Simulation summary

compound; space group; system; functional; remark; result
monoclinic V2FeZnLiO8; Cm; element: Li; r²SCAN+U; -; energy above rivals once emptied of Li 90 meV per atom
rhombohedral GaB3As4; R3m; -; DFT (PBEsol); doubtful: so small a gap may close between the k-points; computed band gap 0.07 eV
trigonal Ba6N3HI2; P-3m1; -; r²SCAN+rVV10; -; formation energy -1.11 eV/atom
orthorhombic Pt2TeS; Fmmm; -; DFT (PBEsol); -; "mean distance to the nearest neighbour 2.422 Å; lattice constant b 7.380 Å"
orthorhombic PtOsW; Pnma; -; r2SCAN meta-GGA; -; formation energy -0.11 eV/atom
RbBa2Pt; P3m1; (0001) surface; r²SCAN+rVV10; -; surface energy 0.18 J/m2
Er3Re2Si3; P63/mcm; -; r2SCAN meta-GGA; -; "density 11.16 g/cm³; states at Fermi level 0.468 per eV per atom"
FeSi-type RuSi; P213; (001) surface, 9.4 Å film; DFT (PBEsol); -; work function 4.69 eV